r²SCAN with spin–orbit coupling predicts that holes in Li2CN2 [I4/mmm] has a 900 K Seebeck coefficient when doped to 1e+18 carriers per cubic centimeter of 770 μV K⁻¹, a 900 K Seebeck coefficient when doped to 1e+19 carriers per cubic centimeter of 572 μV K⁻¹, a 900 K Seebeck coefficient when doped to 1e+20 carriers per cubic centimeter of 374 μV K⁻¹ and a 900 K Seebeck coefficient when doped to 1e+21 carriers per cubic centimeter of 187 μV K⁻¹. DFT (r2SCAN) gives Ca2AlGe3 [Pnma, orthorhombic] a N(E_F) of 0.18 per eV per atom. DFT (r2SCAN) gives Ir3Zn5 [I4/mmm, tetragonal] an average Bader volume of Ir of 18.5 Å3 and an average Bader volume of Zn of 10.6 Å3. HSE06+BSE predicts that AgAuCl4 [C2/m] has a median photon energy of the optical transitions of 5.538 eV.